Simulation summary

DFT-r2SCAN gives Ga1 P1 S1 Zn1 (#160) a unit cell volume (hexagonal axes) of 239.9 Å³ and a number of atoms in the cell of 12.
SevenNet-0 (machine-learned potential) gives Fe5 Mn1 (#12) a unit cell volume (12 atoms) of 135.7 Å³ and a volume per atom of 11.31 Å³.
DFT-r2SCAN predicts that Hf3N2S (R3m) has a cell volume V (hexagonal axes, 18 atoms) of 241.9 Å³.
r²SCAN+rVV10 predicts that B1 Cl2 H4 K1 Zn1 (#11) has a unit cell volume (18 atoms) of 293.0 Å³.
DFT-r2SCAN predicts that In1 Ni1 Pt1 Sc1 (#216) has a unit cell volume (16 atoms) of 262.7 Å³.
WC predicts that Ge1 Se1 Ta2 (#44) has a volume of the conventional unit cell of 139.9 Å³ and a number of formula units Z of 2.
DFT-PBEsol predicts that Au1 In1 Pd1 Sn1 (#156) has a cell volume V (Z = 1) of 83.21 Å³ and a volume per atom of 20.80 Å³.
HSEsol predicts that Be1 Ca7 Sb16 Zn16 (#156) has a unit cell volume (40 atoms) of 993.2 Å³.